When LaAuAl3 in I4mm is calculated with r2SCAN meta-GGA, the net moment is 0.00 μB/formula unit.
When Fe3In2 in R-3m is calculated with GGA-PBE, the net moment is 6.32 μB/formula unit.
We ran HSEsol on double perovskite In2MnNiO6 and found that its net moment is 5.0 μB/formula unit.
When MoBr4 in C2/m is calculated with DFT-LDA, the net moment is 0.23 μB/formula unit.
We ran r2SCAN+rVV10 on VPt2Sb3 in R-3 (remark: the magnetic order is undecided) and found that its net moment is 3.20 μB/formula unit.
When Ag2ZnCrF7 in Imma is calculated with PBE+U (remark: another spin order may be lower), the net moment is 3.00 μB/formula unit.
When Ho2CF2 in P-3m1 is calculated with rev-vdW-DF2 (remark: 4f moments left out), the net moment is 0.00 μB/formula unit.
We ran r2SCAN meta-GGA on CaNiZn2 in Cmcm and found that its net moment is 0.00 μB/formula unit.
When Ca2Hf3O8 in C2/m is calculated with r2SCAN meta-GGA, the net moment is 0.00 μB/formula unit.
We ran r2SCAN+rVV10 on AuSbO2 in Cc and found that its net moment is 0.00 μB/formula unit.
When Fe2B in I4/mcm is calculated with GGA-PBEsol, the net moment is 3.28 μB/formula unit.
We ran r2SCAN+U on SrWO4 in Ia-3d and found that its net moment is 0.00 μB/formula unit.